Q: What does r²SCAN+rVV10 give for TlPbInBr6 [P-31c]?
A: The CBM effective mass is 1.60 m0.

Task: estimate the r²SCAN+rVV10 result for BiInS$_{3}$ [Ama2].
Answer: m*$_{h}$,a 0.73 m0, m$_{h}$* along b 1.4 m0 and hole effective mass along [001] 2.4 m0

Q: What does r²SCAN+rVV10 give for CsRb$_{2}$PuI$_{8}$ [P2/m]?
A: The N(E$_{F}$) with SOC is 0.35 per eV per atom.

Task: estimate the r²SCAN+rVV10 shifted to the HSE06 gap result for CaMgSnAs$_{2}$ [Cmc2$_{1}$].
Answer: zero-frequency electronic refractive index 3.27, high-frequency dielectric constant 10.7, index of refraction at 589 nm 4.01, zero-frequency electronic birefringence Δn(0) 0.086, double refraction for 589 nm light 0.319 and direct absorption edge (α = 1 μm⁻¹) 1.44 eV

Q: What does evGW0@r²SCAN give for SrTiSi$_{2}$O$_{7}$ [Cmcm] (ε = +1.5% along [001], all other strain components zero)?
A: The calculated bandgap energy is 7.6 eV.

Task: estimate the r²SCAN+rVV10 result for Hf$_{6}$ZnBi$_{2}$ [P-62m].
Answer: average volume per atom 22 Å3/atom

Task: estimate the r²SCAN result for Pd$_{7}$Au$_{2}$ [P-31m].
Answer: elastic stiffness constant C$_{11}$ 264 GPa, elastic stiffness constant C$_{12}$ 141 GPa, elastic stiffness constant C$_{13}$ 129 GPa, elastic stiffness constant C$_{33}$ 266 GPa, elastic stiffness constant C$_{44}$ 40.6 GPa and elastic stiffness constant C$_{15}$ 19.8 GPa

Q: What does r²SCAN give for SrPtAs [P-6m2]?
A: The N(E$_{F}$) with SOC is 0.54 per eV per atom.

Task: estimate the PBEsol result for La$_{4}$Cu$_{2}$O [I4/mmm].
Answer: lowest Γ-point phonon frequency excluding acoustic modes (imaginary reported as negative) 46.44 1/cm

Q: What does r²SCAN shifted to the HSE06 gap give for NaAgMoO$_{4}$ [Pnma]?
A: The direct absorption edge (α = 1 μm⁻¹) is 4.49 eV, the calculated energy difference ΔE (absorption onset minus band gap) is 0.57 eV, the direct absorption edge (α = 10 μm⁻¹) is 4.63 eV, the direct contribution to the absorption coefficient at 589 nm is 0.00 per μm and the theoretical maximum power conversion efficiency of a 0.5 μm thick solar cell from direct absorption is 0.0 %.

Task: estimate the r²SCAN result for NaCl-type lutetium mononitride (remark: may be too low, without LO-TO splitting).
Answer: frequency of the highest phonon mode 623 1/cm

Q: What does r²SCAN give for NaLuPd$_{6}$O$_{8}$ [Pm-3]?
A: The distance between the nearest palladium and oxygen atoms is 2.03 Å, the distance between the nearest lutetium and oxygen atoms is 2.37 Å and the distance between the nearest sodium and oxygen atoms is 2.60 Å.